1. Fe₅Pd [P3̄m1, no. 164]: DFT (PBEsol) volume of the conventional unit cell 72.55 Å³, number of formula units Z 1, volume per atom 12.09 Å³
2. orthorhombic kappa-gallium oxide: DFT (r2SCAN) volume of the conventional unit cell (40 atoms) 406.0 Å³
3. Sc2Nb2C3S [P63/mmc]: DFT (r2SCAN) volume of the conventional unit cell (16 atoms) 206.7 Å³
4. NaAlSe₂ [I4̄2d, no. 122]: hybrid DFT (HSE06) volume of the conventional unit cell 423.2 Å³, number of atoms in the cell 16